First-principles data

PBEsol run on KCaIrH6 in F-43m finished: volume per atom = 11.6 Å³ per atom